First-principles data

[WC] TaNi3 (Pm-3m): volume of the conventional unit cell = 48.44 Å³, number of formula units Z = 1
[DFT-PBEsol] YScAlN3 (P3m1): unit cell volume (6 atoms) = 67.48 Å³
[PBE+D3(BJ)] zinc blende MgTe: volume of the unit cell = 269.9 Å³, number of formula units Z = 4
[PBE+D3] CaCl2-type CaBr2: unit cell volume (6 atoms) = 191.8 Å³